First-principles data

| Compound | Space group | Theory | Remark | Result |
|---|---|---|---|---|
| R-phase bismuth ferrite | - | vdW-DF-cx | in its own antiferromagnetic order | total magnetization per formula unit 0.00 μB |
| O4 Pb3 Zn1 | #218 | DFT-r2SCAN | - | total magnetic moment 0.00 μB per formula unit |
| manganese disulfide | #164 | DFT-HSE06 | other calculations of this phase find no net moment | total magnetic moment per formula unit 3.0 μB |
| Ir1 O4 Sr1 | #57 | DFT-r2SCAN | - | total spin moment 0.00 μB per formula unit |
| ZnRh2SnO6 | P2/c | r²SCAN+rVV10 | - | total spin moment 0.00 μB per formula unit |
| Mn7SiO12 | I41/acd | r²SCANh | - | total spin moment 29.0 μB per formula unit |
| Co2 K6 O7 | #14 | r²SCAN+U | - | magnetic moment per formula unit 0.00 μB |
| Cu2 I3 Tl1 | #63 | DFT-r2SCAN | - | net moment per formula unit 0.00 μB |
| Nb1 Re2 V1 | #225 | DFT-PBE | - | total magnetic moment 0.00 μB per formula unit |
| Ba1 Cr2 O6 Sr1 | #225 | DFT-PBEsol | not the ground state | net magnetic moment 3.97 μB/formula unit |
| MnIn4 | Im-3m | DFT-PBE | - | total spin moment 0.00 μB per formula unit |
| Be1 C1 Mg2 | #160 | DFT-r2SCAN | - | total spin moment 0.00 μB per formula unit |
| Be2 O4 Ti1 | #65 | DFT-r2SCAN | - | total moment μ_tot 0.00 μB per formula unit |
| dimolybdenum nitride | #194 | DFT-r2SCAN | - | net magnetic moment 0.00 μB/formula unit |
| Ba2CoGa3O8 | P21 | DFT-r2SCAN | - | net magnetic moment 0.00 μB/formula unit |
| Mn1 Ni1 | #62 | DFT-r2SCAN | - | magnetic moment per formula unit 0.00 μB |